{"formula": "Ta7Cr6", "sg": "R-3m, #166", "xc": "DFT (r2SCAN)", "conventional cell volume (hexagonal axes) [Å³]": 589.7, "number of atoms in the cell": 39}
{"formula": "BaP4Te2", "sg": "Pnma", "xc": "r2SCAN+rVV10", "conventional cell volume (28 atoms) [Å³]": 763.6}
{"formula": "MgSc2Zn", "sg": "Fm-3m", "xc": "DFT (r2SCAN)", "conventional cell volume [Å³]": 329.0, "number of formula units Z": 4}
{"formula": "KNa4I5", "sg": "R-3m", "xc": "r2SCAN+SOC", "conventional cell volume (hexagonal axes) [Å³]": 1073, "number of atoms in the cell": 30, "volume per atom [Å³]": 35.75}
{"formula": "GST124", "sg": "R-3m, #166", "xc": "PET-MAD-S 1.6 (machine-learned potential)", "conventional cell volume (hexagonal axes, Z = 3) [Å³]": 628.2}
{"formula": "L12 Ni3Pt", "sg": "Pm-3m", "xc": "DFT (PBEsol)", "conventional cell volume (4 atoms) [Å³]": 46.63}
{"formula": "RbTaS3", "sg": "Amm2", "xc": "DFT (PBEsol)", "conventional cell volume (10 atoms) [Å³]": 230.0}
{"formula": "BiClF2", "sg": "P21/m, #11", "xc": "r2SCAN+rVV10", "conventional cell volume [Å³]": 136.1, "number of atoms in the cell": 8}
{"formula": "Hf2SnTiO8", "sg": "I-42m, #121", "xc": "DFT (PBEsol)", "conventional cell volume (Z = 2) [Å³]": 259.7}
{"formula": "LaYInZn", "sg": "F-43m, #216", "xc": "DFT (PBEsol)", "conventional cell volume (Z = 4) [Å³]": 414.2}
{"formula": "lime (calcium oxide)", "xc": "DFT (r2SCAN)", "conventional cell volume (8 atoms) [Å³]": 111.2}
{"formula": "NaAl(CN2)2", "sg": "C2/m, #12", "xc": "r2SCAN+rVV10", "conventional cell volume (Z = 2) [Å³]": 175.5}
{"formula": "Hf3TiN5", "sg": "P21/m, #11", "xc": "DFT (r2SCAN)", "conventional cell volume (72 atoms) [Å³]": 880.6}
{"formula": "SrMgZn2Si2", "sg": "C2/m", "xc": "PET-OMat-S (machine-learned potential)", "conventional cell volume [Å³]": 244.6, "number of atoms in the cell": 12}
{"formula": "AuTlSe2", "sg": "I-4m2, #119", "xc": "DFT (r2SCAN)", "conventional cell volume (8 atoms) [Å³]": 207.2}
{"formula": "Sn2Pb13Si", "sg": "P3m1, #156", "xc": "DFT (PBEsol)", "conventional cell volume [Å³]": 620.7, "number of formula units Z": 1}
{"formula": "Sr4Ir2Pt2C3N", "sg": "Fmmm", "xc": "hybrid DFT (HSE06)", "conventional cell volume (48 atoms) [Å³]": 936.2}
{"formula": "Mn2Au3Si", "sg": "Cmcm, #63", "xc": "DFT (r2SCAN)", "conventional cell volume [Å³]": 416.9, "number of atoms in the cell": 24}
{"formula": "Ga2PAs", "sg": "P4/mmm, #123", "xc": "PET-MAD-S 1.6 (machine-learned potential)", "conventional cell volume [Å³]": 71.33, "number of formula units Z": 1, "volume per atom [Å³]": 17.83}
{"formula": "Sc2GeHfO7", "sg": "Cm", "xc": "DFT (r2SCAN)", "conventional cell volume (Z = 2) [Å³]": 297.4}
{"formula": "C5H10N10O2", "sg": "P-1, #2", "xc": "rVV10", "conventional cell volume [Å³]": 547.4, "number of formula units Z": 2}
{"formula": "Ge5Sn3C6", "sg": "Cm", "xc": "HISS", "conventional cell volume [Å³]": 444.6, "number of atoms in the cell": 28}
{"formula": "Sr4In2Ag6Sn3Ge5", "sg": "Fmm2", "xc": "hybrid DFT (HSE06)", "conventional cell volume [Å³]": 1910, "number of formula units Z": 4}
{"formula": "phosphine", "sg": "Ama2, #40", "xc": "PBEsol+D3(BJ)", "conventional cell volume [Å³]": 184.7, "number of atoms in the cell": 16}